Computed values

compound, symmetry, method, largest equal-time local moment ⟨m_z²⟩^(1/2) from dynamical mean-field theory (DMFT) [μ_B], "DMFT long-time local moment along one axis in the paramagnetic state, maximum over sites [μ_B]", theoretical energy gap of the paramagnetic state from dynamical mean-field theory [eV], expt.
NiPSe3, C2/m, "PBEsol+DMFT at 600 K, paramagnetic", 1.84, 1.8, 1.6, optical gap = 1.2 eV
A-site-ordered perovskite YMn3Al4O12, -, "PBEsol+DMFT at 600 K, paramagnetic", 4.04, 4.0, 3.0, -